DFT results

| crystal | symmetry | method | field gradient Vzz (Cu) [×10²¹ V/m²] | field gradient's asymmetry (Cu) | quadrupole coupling size (Cu) [MHz] | highest NQR line (Cu) [MHz] |
|---|---|---|---|---|---|---|
| C24H22CuN4O8 | P-1 | r2SCAN+rVV10 | 4.81 | 0.60 | 25.6 | 13.5 |